ordered Rb3AuI1.5Br0.5 (space group C2/m, monoclinic)
functional: DFT (r2SCAN)
electron-phonon contribution to the band gap temperature coefficient at room temperature (fixed lattice): -1.31 meV/K
fixed-lattice el-ph contribution to ΔE_g(ZPR): -193 meV
vibrational correction to the static bandgap at room temperature without lattice expansion: -516 meV

Ag2GeS3 (space group Cmc21)
functional: DFT (r2SCAN)
electron-phonon contribution to the band gap temperature coefficient at room temperature (fixed lattice): -0.06 meV/K
fixed-lattice el-ph contribution to ΔE_g(ZPR): -81 meV
vibrational correction to the static bandgap at room temperature without lattice expansion: -69 meV

AgScSe2 (space group P2_12_12_1, orthorhombic)
functional: DFT (r2SCAN)
electron-phonon contribution to the band gap temperature coefficient at room temperature (fixed lattice): -0.28 meV/K
fixed-lattice el-ph contribution to ΔE_g(ZPR): -77 meV
vibrational correction to the static bandgap at room temperature without lattice expansion: -132 meV

CaZn2As2 (space group P-3m1, trigonal)
functional: DFT (r2SCAN)
electron-phonon contribution to the band gap temperature coefficient at room temperature (fixed lattice): -0.12 meV/K
fixed-lattice el-ph contribution to ΔE_g(ZPR): -34 meV
vibrational correction to the static bandgap at room temperature without lattice expansion: -59 meV

monoclinic Ga2S3 (space group Cc)
functional: DFT (r2SCAN)
thermal expansion contribution to the band gap temperature coefficient at room temperature: -0.05 meV/K
ΔE_g from zero-point lattice expansion: -11 meV
lattice-expansion term of the band-gap renormalisation at room temperature: -18 meV

β-gallium(III) selenide (space group Cc, monoclinic)
functional: DFT (r2SCAN)
electron-phonon contribution to the band gap temperature coefficient at room temperature (fixed lattice): -0.61 meV/K
fixed-lattice el-ph contribution to ΔE_g(ZPR): -87 meV
vibrational correction to the static bandgap at room temperature without lattice expansion: -225 meV

Lu4Zr3O12 (space group P1, triclinic)
functional: DFT (r2SCAN)
dE_g/dT at room temperature: -0.79 meV/K
band gap ZPR: -804 meV
band-gap renormalisation ΔE_g at room temperature: -929 meV
change in band gap from 0 to 300 K: -125 meV
average electronic contribution to the dielectric constant: 4.30

chalcopyrite CuInS2 (space group I-42d)
functional: DFT (r2SCAN)
electron-phonon contribution to the band gap temperature coefficient at room temperature (fixed lattice): -0.04 meV/K
fixed-lattice el-ph contribution to ΔE_g(ZPR): -35 meV
vibrational correction to the static bandgap at room temperature without lattice expansion: -36 meV